Computed values

compound & space group & system & functional & result & observed \\
\hline
rhombohedral boron nitride & - & uniaxial strain ε = -1.5% along [11-20] & HSE06+BSE & ground-state direct-exciton binding energy 0.819 eV; lowest optically allowed excitonic transition energy 5.231 eV; 589 nm refractive index with excitonic contributions included 2.198 & unstrained BN (4-coordinated): refractive index = 2.117 (at 589 nm); unstrained BN (hexagonal, P63/mmc): exciton binding energy = 150 meV, or 0.15 eV (approximate) \\
CdAuF5 & P-1 & -1.5% biaxial strain in the (001) plane & G0W0+BSE & ground-state direct-exciton binding energy 4.364 eV; lowest optically allowed excitonic transition energy 5.572 eV; 589 nm refractive index with excitonic contributions included 1.534 & - \\
Sr2ScAgO4 & P4/mmm, #123 & - & HSE06+BSE & ground-state direct-exciton binding energy 0.707 eV & - \\
magnesium cyanamide & R-3m, #166 & - & HSE06+BSE & ground-state direct-exciton binding energy 1.437 eV; 589 nm refractive index with excitonic contributions included 1.922 & - \\
KBrF2 & R-3m & - & HSE06+BSE & ground-state direct-exciton binding energy 3.551 eV; lowest optically allowed excitonic transition energy 3.289 eV & - \\
Li2BaI4 & C2/m, #12 & - & G0W0+BSE & ground-state direct-exciton binding energy 1.127 eV; lowest optically allowed excitonic transition energy 5.277 eV; 589 nm refractive index with excitonic contributions included 1.829 & - \\
zircon-type scandium vanadate & - & - & HSE06+BSE & ground-state direct-exciton binding energy 0.548 eV; 589 nm refractive index with excitonic contributions included 2.317 & - \\
CsScZnF6 & P312, #149 & - & HSE06+BSE & ground-state direct-exciton binding energy 2.550 eV; lowest optically allowed excitonic transition energy 5.372 eV; 589 nm refractive index with excitonic contributions included 1.528 & - \\